Calculated properties

Q: What does r2SCAN give for Zr₆ON in R32, #155?
A: The unit cell volume (hexagonal axes, 48 atoms) is 870.2 Å³.

Q: What does r2SCAN+rVV10 give for CsGdCuS3 in Cmcm?
A: The unit cell volume is 631.7 Å³ and the number of formula units Z is 4.

Task: estimate the MACE-MPA-0 (machine-learned potential) result for InAlO3 in R-3c.
Answer: unit cell volume (hexagonal axes, Z = 6) 307.6 Å³ and volume per atom 10.25 Å³

Task: estimate the HSE06 result for CaZnGe in P6₃/mmc, #194.
Answer: unit cell volume (6 atoms) 132.2 Å³

Task: estimate the r2SCAN result for huntite CaMg₃(CO₃)₄.
Answer: unit cell volume (hexagonal axes) 608.4 Å³ and number of formula units Z 3

Task: estimate the SevenNet-0 (machine-learned potential) result for WGeSi in Amm2, #38.
Answer: unit cell volume (Z = 8) 349.7 Å³ and volume per atom 14.57 Å³

Q: What does HISS+SOC give for WPt in Pmma, #51?
A: The unit cell volume (4 atoms) is 59.80 Å³.

Q: What does r2SCAN+rVV10 give for Tl₄SrV₂O₈ in Pnnm, #58?
A: The unit cell volume (Z = 2) is 540.0 Å³.